formula  symmetry  case  method  remark  result
double perovskite Ba₂NiMoO₆  -  600 K  r2SCAN+U  -  lattice thermal conductivity 3.3 W/m·K; isotope-pure lattice thermal conductivity (LTC) 3.3 W/m·K; κ_lat (grain size 100 nm) 2.6 W/m·K; phonon thermal diffusivity Dph 1.1 mm²/s; isochoric heat capacity Cv 2.97 MJ/(m³ K); heat-capacity-weighted anharmonic linewidth (% of frequency) 3.5
Bi1 N2 P1 Sr6  Fm3̄m  -  DFT (PBEsol)  -  calculated direct gap Eg,dir 0.291 eV
GeSi4  Imm2  -  DFT (PBEsol)  without LO-TO splitting  ω_max(Γ) 496 cm^-1
Ca4 N2 S1  I4₁/amd  (211) face  r2SCAN+rVV10  -  surface energy σ 0.96 J m⁻²